Compound  Symmetry  Functional  Remark  Result
Fm-3m ZrO2(110) on Im-3m W(110)  -  r²SCAN+rVV10  this method missed its lab check  out-of-plane static dielectric constant of the film material (bulk value) 37.8; bulk-crystal electronic permittivity of the film material in the film's out-of-plane direction 5.33
AlAu5Hf  P4/mmm, no. 123  r2SCAN meta-GGA  -  computed energy band gap 0.00 eV